Simulation summary

formula; space group; functional; result
MoNb₂Hf; Immm, #71; r2SCAN; "conventional cell volume 145.9 Å³; number of atoms in the cell 8"
RbCu2Cl2I; P21/m; r2SCAN; cell volume (Z = 2) 323.4 Å³
NaLa2InSe4; P2/m; r²SCAN+rVV10; "cell volume V (Z = 1) 239.9 Å³; volume per atom 29.99 Å³"
Ce₃SiS₂; Immm, #71; r²SCAN+rVV10; "volume of the unit cell 307.9 Å³; number of atoms in the cell 12; volume per atom 25.66 Å³"
In₂Sb₂Te₅S; Cm, #8; HSE06+D3(BJ); cell volume (20 atoms) 577.9 Å³
Fe₂CuO₄; Fd3̄m, #227; MACE-MPA-0 (machine-learned potential); "cell volume (56 atoms) 629.1 Å³; volume per atom 11.23 Å³"
AgTi₂Zr₃; P4/mmm, #123; PBEsol; volume of the unit cell (Z = 1) 116.5 Å³
wurtzite BeO; -; r²SCAN+rVV10; conventional cell volume (Z = 2) 27.40 Å³